First-principles data

LaRuCuB2 (I-4m2) / PBEsol+DMFT / linear specific heat coefficient γ: 5.985 mJ/(mol K²)
Nd(HCO₂)₃ (R3m) / r²SCAN / vibrational entropy at 50 K: 13 J/(mol K) / vibrational entropy at 100 K: 56 J/(mol K) / vibrational entropy at 200 K: 140 J/(mol K) / vibrational entropy at 298 K: 205 J/(mol K) / vibrational entropy at 600 K: 348 J/(mol K) / vibrational entropy at 1000 K: 478 J/(mol K)
NbVMnH (C2/m), double counting: fixed, bands: pbesol, kelvin: 600 / PBEsol+DMFT at 600 K with a fixed double counting / smaller of the magnetic-ion shares of the valence and conduction band edge states in DMFT, taken as 0 when no gap exists or a wide band sets it: 0.00 % / electronic heat capacity coefficient by DMFT: 22.4 mJ/(mol K²)
AlZn₂AgTe₄ (I-42m) / r2SCAN+rVV10 / isochoric molar heat capacity at 50 K: 86.4 J/(mol K) / isochoric molar heat capacity at 100 K: 144.0 J/(mol K) / isochoric molar heat capacity at 200 K: 180.0 J/(mol K) / isochoric molar heat capacity at 298 K: 190.4 J/(mol K) / isochoric molar heat capacity at 600 K: 196.8 J/(mol K) / isochoric molar heat capacity at 1000 K: 198.4 J/(mol K)
ZnCoTi₃ (P2₁/m) / r²SCAN / energy above the convex hull: 134 meV atom⁻¹ / cohesive energy: 4.19 eV per atom / DOS(E_F): 0.63 per eV per atom / bare Sommerfeld coefficient: 7.35 mJ/(mol K²) / density: 5.82 g cm⁻³
InBi₂Te₄ (R-3m) / r2SCAN+rVV10 / energy above the convex hull: 35 meV atom⁻¹ / cohesive energy: 2.82 eV per atom / DOS(E_F): 0.51 per eV per atom / bare Sommerfeld coefficient: 8.47 mJ/(mol K²) / density: 7.43 g cm⁻³ / formation energy E_f calculated with spin–orbit coupling (SOC): -0.233 eV per atom
GaYO₂ (R-3m) / PET-MAD, harmonic, at constant volume, on a structure that the potential relaxed and DFT didn't / harmonic phonon heat capacity at 298 K calculated with a machine-learned potential: 82.4 J/(mol K)
K2Cr3S6 (C2/m) / r²SCAN / energy above the convex hull: 18 meV atom⁻¹ / cohesive energy: 3.88 eV per atom / DOS(E_F): 0.43 per eV per atom / bare Sommerfeld coefficient: 11.1 mJ/(mol K²) / density: 2.99 g cm⁻³
In₃Au₂Ba₃ (Cmcm) / r²SCAN / energy above the convex hull: 65 meV atom⁻¹ / cohesive energy: 3.17 eV per atom / DOS(E_F): 0.65 per eV per atom / bare Sommerfeld coefficient: 12.16 mJ/(mol K²) / density: 7.35 g cm⁻³ / formation energy E_f calculated with spin–orbit coupling (SOC): -0.662 eV per atom
Rh₃Mn₃LaP₄ (P-6m2) / PBEsol+DMFT / linear specific heat coefficient γ: 47.18 mJ/(mol K²)
MoSnCa₂O₆ (P2₁/c) / r²SCAN / vibrational entropy at 50 K: 8 J/(mol K) / vibrational entropy at 100 K: 41 J/(mol K) / vibrational entropy at 200 K: 124 J/(mol K) / vibrational entropy at 298 K: 195 J/(mol K) / vibrational entropy at 600 K: 348 J/(mol K) / vibrational entropy at 1000 K: 470 J/(mol K)
Ga₂CrV₂ (C2/m) / r²SCAN / energy above the convex hull: 56 meV atom⁻¹ / cohesive energy: 3.89 eV per atom / DOS(E_F): 0.42 per eV per atom / bare Sommerfeld coefficient: 4.90 mJ/(mol K²) / density: 6.90 g cm⁻³
RbV2WO8 (C2/m) / r2SCAN+U / energy above the convex hull: 46 meV atom⁻¹ / DOS(E_F): 0.08 per eV per atom / bare Sommerfeld coefficient: 2.2 mJ/(mol K²) / density: 4.00 g cm⁻³ / Fermi-level density of states g(E_F) in the presence of SOC: 0.08 per eV per atom
Ga₃Cr₄V₂C₃ (C2/c) / r²SCAN / energy above the convex hull: 23 meV atom⁻¹ / cohesive energy: 4.81 eV per atom / DOS(E_F): 0.51 per eV per atom / bare Sommerfeld coefficient: 14.4 mJ/(mol K²) / density: 6.69 g cm⁻³
Hg2Ge2AsP3 (C2) / r²SCAN / isochoric molar heat capacity at 50 K: 64.8 J/(mol K) / isochoric molar heat capacity at 100 K: 112.8 J/(mol K) / isochoric molar heat capacity at 200 K: 164.0 J/(mol K) / isochoric molar heat capacity at 298 K: 181.6 J/(mol K) / isochoric molar heat capacity at 600 K: 194.4 J/(mol K) / isochoric molar heat capacity at 1000 K: 197.6 J/(mol K)
Ga₃Cu₃Mg (R-3) / r²SCAN / energy above the convex hull: 49 meV atom⁻¹ / cohesive energy: 3.26 eV per atom / DOS(E_F): 0.22 per eV per atom / bare Sommerfeld coefficient: 3.64 mJ/(mol K²) / density: 6.44 g cm⁻³